Calculated properties

Q: What does DFT-PBEsol give for tetragonal Sc2CuLiS4 in I-42m?
A: The cell volume (16 atoms) is 339.0 Å³.